First-principles data

POCl3 in Pmn21, orthorhombic by r²SCAN+D3(BJ) (remark: doubtful: two programs disagree under rev-vdW-DF2) => conventional cell volume 275.5 Å³, number of formula units Z 2, volume per atom 27.55 Å³
NaCl-type LaTe by SevenNet-l3i5 (machine-learned potential) => conventional cell volume (Z = 4) 273.6 Å³, volume per atom 34.20 Å³
zinc-blende ZnS in F-43m, cubic by PBEsol => conventional cell volume 153.9 Å³, number of formula units Z 4
SrCoF6 in R-3m, rhombohedral by PBEsol (remark: doubtful) => conventional cell volume (hexagonal axes) 289.1 Å³, number of atoms in the cell 24, volume per atom 12.04 Å³
SrGe2Br3Cl3 in Cm, monoclinic by r²SCAN+rVV10 => conventional cell volume 521.5 Å³, number of atoms in the cell 18, volume per atom 28.97 Å³
Li6GeWS8 in P-42m by r2SCAN => conventional cell volume (16 atoms) 428.8 Å³, volume per atom 26.80 Å³
Tl2AlF6 in C2/m, monoclinic by PBEsol => conventional cell volume 271.3 Å³, number of atoms in the cell 18, volume per atom 15.07 Å³
Cs2MgZn2S4 in C2/m, monoclinic by r²SCAN+rVV10 => conventional cell volume 441.9 Å³, number of formula units Z 2
BiCoO2S in Pmm2, orthorhombic by rev-vdW-DF2 => conventional cell volume 74.52 Å³, number of atoms in the cell 5
LiErV3O8 in P3m1, trigonal by PBE+U => conventional cell volume (13 atoms) 148.1 Å³, volume per atom 11.39 Å³
Sc2HfS4 in Cmmm, orthorhombic by r2SCAN => conventional cell volume 276.2 Å³, number of atoms in the cell 14
RbPrZnS3 in Pnma, orthorhombic by r²SCAN+rVV10 => conventional cell volume (Z = 4) 586.1 Å³